First-principles data

r²SCAN+U predicts that Ba2Bi2O5 in Pbam, orthorhombic has a total spin moment of 0.00 μB/formula unit.

r2SCAN meta-GGA predicts that Ti4WC5 in R-3m, rhombohedral has a total spin moment of 0.00 μB/formula unit.

DFT (PBE) gives Ba2Fe2OS2F2 in I4/mmm, tetragonal (remark: other calculations of this phase find no net moment) a total spin moment of 7.58 μB/formula unit.

WC predicts that LaCoSb2 in P4/nmm, tetragonal (remark: other calculations of this phase find no net moment) has a total spin moment of 0.94 μB/formula unit.

r²SCAN+rVV10 gives GaAsO4 in Pnc2 a total spin moment of 0.00 μB/formula unit.

DFT (PBEsol) gives Co8Fe4SnSi3 in Pm-3m (remark: another spin order may be lower) a total spin moment of 20.46 μB/formula unit.

RPBE gives TiHf2VO8 in P2 (remark: another spin order may be lower) a total spin moment of 1.00 μB/formula unit.

r2SCAN meta-GGA predicts that CsGdO2 in R-3m, rhombohedral has a total spin moment of 0.00 μB/formula unit.